DFT results

Compound & Symmetry & System & Functional & Remark & Thermoelectric power (TEP) at 300 K with doping of 1e+18 per cubic centimetre [uV/K] & Thermoelectric power (TEP) at 300 K with doping of 1e+19 per cubic centimetre [uV/K] & Thermoelectric power (TEP) at 300 K with doping of 1e+20 per cubic centimetre [uV/K] & Thermoelectric power (TEP) at 300 K with doping of 1e+21 per cubic centimetre [uV/K] \\
\hline
AgCuHgSiS₄ & I4̄ & holes & r2SCAN + spin-orbit coupling & The undoped crystal's own electrons and holes change the coefficient by 10 μV/K or more up to 10¹⁸ per cm³ at 600 K and up to 10¹⁹ at 900 K, and the second set's often at heavier doping and lower temperature too. Those values, of which some even have their sign reversed, hang on the gap, and on giving electrons and holes the same relaxation time. r2SCAN usually makes a gap too narrow. HSE06 gives these bands a gap of 1.45 eV & 637 & 442 & 267 & 128 \\